DFT results

crystal & symmetry & system & functional & result \\
\hline
RaLu₂F₈ & C2/m & - & r2SCAN with spin–orbit coupling & spin splitting of the valence band 0.00 meV; α (VB spin splitting) 0.00 eV Å; spin-orbit-induced spin splitting in the conduction band 0.00 meV; spin-splitting coefficient αCB 0.00 eV Å \\
YRuPd₂B & P4/mmm & - & DFT-r2SCAN & perceptual lightness L* 79; CIELAB a* (+ red, − green) -3; yellowness (b*) 2; chroma C* 3 \\
ErAu₃Al₇ & R3̄c & - & DFT-r2SCAN & B0 115 GPa \\
Tl₃CeSb₂Te₆ & C2/m & - & r2SCAN+rVV10 & abs(m_spin) on Ce (SOC) 1.04 Bohr magnetons \\
La₂ScGaO₆ & P2₁/c & - & DFT-r2SCAN & atomic volume 12.6 Å³/atom \\
Au(111) on VN(001) (rock salt structure) & - & - & r2SCAN+rVV10 & work of separation (WoS) 1.48 J/m^2; adhesion work (no more than twice the surface energy of the metal) 1.48 J/m^2; wetting angle θ 78 deg; interfacial spacing d 2.49 Å \\
Ga3AlO6 & P-1 & - & DFT-r2SCAN & dν/dP of the highest-wavenumber mode 4.7 cm-1/GPa; Gruneisen parameter of the highest phonon mode 1.13; lowest Grüneisen parameter among modes from 50 cm-1 upward -0.8; bulk modulus B 187 GPa \\
HgSnS & P2₁/m & - & HSE06 with spin–orbit coupling & intrinsic thermopower along the most conductive direction at 300 K 81 uV/K; intrinsic thermopower along the most conductive direction at 600 K 97 uV/K; intrinsic thermopower along the most conductive direction at 900 K 83 uV/K; Seebeck coefficient S of the undoped material at 300 K along the axis of second-highest conductivity -20 uV/K; Seebeck coefficient S of the undoped material at 600 K along the axis of second-highest conductivity -56 uV/K; Seebeck coefficient S of the undoped material at 900 K along the axis of second-highest conductivity -87 uV/K \\
Sr₂PdO₃ & Immm & - & DFT-r2SCAN & mean Bader charge on strontium atoms 1.57 e; mean Bader charge on palladium atoms 0.73 e; mean Bader charge on oxygen atoms -1.29 e \\
Ti₆C₃N₂ & C2/m & - & DFT-r2SCAN & atomic volume 10.8 Å³/atom \\
CaAlF₆ & Fm3̄m & under uniaxial strain of -0.75% in the [111] direction & DFT-r2SCAN & lowest zone-centre optic mode frequency (negative when imaginary) 35.06 cm^-1 \\
Fr₂KTaTe₄ & I4̄2m & - & DFT-r2SCAN & r2SCAN Eg w/o SOC 1.70 eV \\